Computed values

[r2SCAN shifted to the HSE06 gap] Pb2P2S6 (#14): n(0) = 2.66, optical dielectric constant = 7.09, n(589 nm) = 2.86, long-wavelength birefringence = 0.063, birefringence Δn at 589 nm = 0.065, Abbe number V_d = 11
[r2SCAN shifted to the HSE06 gap + spin-orbit coupling] TlAgTeCl6 (P312): n(0) = 2.11, optical dielectric constant = 4.46, n(589 nm) = 2.26, long-wavelength birefringence = 0.023, birefringence Δn at 589 nm = 0.036, Abbe number V_d = 8.5
[r2SCAN+U shifted to the HSE06 gap] MgFeV(P2O7)2 (#1): n(0) = 1.68, optical dielectric constant = 2.81, n(589 nm) = 1.70, long-wavelength birefringence = 0.069, birefringence Δn at 589 nm = 0.080, Abbe number V_d = 28
[r2SCAN+rVV10 shifted to the HSE06 gap] elpasolite Cs2NaScBr6: n(0) = 1.80, optical dielectric constant = 3.23, n(589 nm) = 1.84, Abbe number V_d = 27, threshold energy for direct absorption of 1 per micrometer = 4.66 eV, calculated excess of the optical onset over the energy gap = 0.12 eV
[r2SCAN+rVV10 shifted to the HSE06 gap] In(NH3)(NH2)F2 (#14): n(0) = 1.60, optical dielectric constant = 2.55, n(589 nm) = 1.61, long-wavelength birefringence = 0.028, birefringence Δn at 589 nm = 0.030, Abbe number V_d = 59
[r2SCAN+U shifted to the HSE06 gap] Li6FeV(CO3)2(PO4)2 (#6): n(0) = 1.64, optical dielectric constant = 2.67, n(589 nm) = 1.65, long-wavelength birefringence = 0.084, birefringence Δn at 589 nm = 0.088, Abbe number V_d = 60
[r2SCAN+rVV10 shifted to the HSE06 gap] KAg2IrCl6 (R-3): n(0) = 1.87, optical dielectric constant = 3.48, n(589 nm) = 1.91, long-wavelength birefringence = 0.070, birefringence Δn at 589 nm = 0.081, Abbe number V_d = 28
[r2SCAN shifted to the HSE06 gap] Tl2BaO4 (#227): n(0) = 2.16, optical dielectric constant = 4.66, n(589 nm) = 2.29, threshold energy for direct absorption of 1 per micrometer = 2.77 eV, calculated excess of the optical onset over the energy gap = 0.93 eV, threshold energy for direct absorption of 10 per micrometer = 3.28 eV
[r2SCAN+U shifted to the HSE06 gap] Ba4Fe2PtO10 (#64): n(0) = 2.99, optical dielectric constant = 8.94, n(589 nm) = 2.06, long-wavelength birefringence = 0.621, birefringence Δn at 589 nm = 0.923, threshold energy for direct absorption of 1 per micrometer = 0.94 eV
[r2SCAN shifted to the HSE06 gap] ordered Mg0.2Zn0.8O (#156): n(0) = 1.87, optical dielectric constant = 3.51, n(589 nm) = 1.95, long-wavelength birefringence = 0.002, birefringence Δn at 589 nm = 0.005, threshold energy for direct absorption of 1 per micrometer = 2.74 eV
[r2SCAN+U shifted to the HSE06 gap] K4CuNi3F12 (#229): n(0) = 1.48, optical dielectric constant = 2.20, n(589 nm) = 1.49, Abbe number V_d = 76, threshold energy for direct absorption of 1 per micrometer = 4.25 eV, calculated excess of the optical onset over the energy gap = 0.10 eV
[r2SCAN shifted to the HSE06 gap] paraelectric CsH2PO4: n(0) = 1.54, optical dielectric constant = 2.37, n(589 nm) = 1.55, long-wavelength birefringence = 0.026, birefringence Δn at 589 nm = 0.026, Abbe number V_d = 81 [experimental value: refractive index 1.524 (at 589 nm, greatest principal value, optical microscopy)]
[r2SCAN shifted to the HSE06 gap] Na2LiF3 (#71): n(0) = 1.34, optical dielectric constant = 1.80, n(589 nm) = 1.35, long-wavelength birefringence = 0.002, birefringence Δn at 589 nm = 0.002, Abbe number V_d = 110
[r2SCAN+U shifted to the HSE06 gap] Ca2Mn3O8 (C2/m): n(0) = 2.20, optical dielectric constant = 4.83, n(589 nm) = 2.29, long-wavelength birefringence = 0.169, birefringence Δn at 589 nm = 0.199, Abbe number V_d = 17
[r2SCAN shifted to the HSE06 gap] NaCaRhH6 (#216): n(0) = 1.95, optical dielectric constant = 3.82, n(589 nm) = 2.00, Abbe number V_d = 27, threshold energy for direct absorption of 1 per micrometer = 5.09 eV, calculated excess of the optical onset over the energy gap = 0.89 eV
[r2SCAN+rVV10 shifted to the HSE06 gap] GaSiTe3 (P-31m): n(0) = 3.61, optical dielectric constant = 13.1, n(589 nm) = 3.85, long-wavelength birefringence = 0.539, birefringence Δn at 589 nm = 0.818, threshold energy for direct absorption of 1 per micrometer = 1.16 eV
[r2SCAN shifted to the HSE06 gap] double perovskite Sr2YbNbO6: n(0) = 1.87, optical dielectric constant = 3.51, n(589 nm) = 1.89, long-wavelength birefringence = 0.006, birefringence Δn at 589 nm = 0.006, Abbe number V_d = 59
[r2SCAN shifted to the HSE06 gap] Na2MgNpS4 (#10): n(0) = 2.20, optical dielectric constant = 4.86, n(589 nm) = 2.31, long-wavelength birefringence = 0.167, birefringence Δn at 589 nm = 0.207, threshold energy for direct absorption of 1 per micrometer = 2.88 eV
[r2SCAN+rVV10 shifted to the HSE06 gap] MgInBr3 (#62): n(0) = 2.14, optical dielectric constant = 4.59, n(589 nm) = 2.26, long-wavelength birefringence = 0.052, birefringence Δn at 589 nm = 0.098, threshold energy for direct absorption of 1 per micrometer = 2.88 eV
[r2SCAN shifted to the HSE06 gap] SrBiO3 (#146): n(0) = 2.11, optical dielectric constant = 4.47, n(589 nm) = 2.24, long-wavelength birefringence = 0.128, birefringence Δn at 589 nm = 0.187, Abbe number V_d = 8.4
[r2SCAN+rVV10 shifted to the HSE06 gap] Cs2AgGdCl6 (#225): n(0) = 1.70, optical dielectric constant = 2.88, n(589 nm) = 1.72, Abbe number V_d = 52, threshold energy for direct absorption of 1 per micrometer = 5.57 eV, calculated excess of the optical onset over the energy gap = 0.32 eV
[r2SCAN+rVV10 shifted to the HSE06 gap] C8H10N2OS (#2): n(0) = 1.81, optical dielectric constant = 3.26, n(589 nm) = 1.86, long-wavelength birefringence = 0.391, birefringence Δn at 589 nm = 0.449, Abbe number V_d = 20
[r2SCAN shifted to the HSE06 gap] K3IrF6 (#14): n(0) = 1.49, optical dielectric constant = 2.21, n(589 nm) = 1.50, long-wavelength birefringence = 0.005, birefringence Δn at 589 nm = 0.005, Abbe number V_d = 78
[r2SCAN+rVV10 shifted to the HSE06 gap] Ba6Te2Se3S (#12): n(0) = 2.24, optical dielectric constant = 5.00, n(589 nm) = 2.40, long-wavelength birefringence = 0.003, birefringence Δn at 589 nm = 0.008, threshold energy for direct absorption of 1 per micrometer = 2.77 eV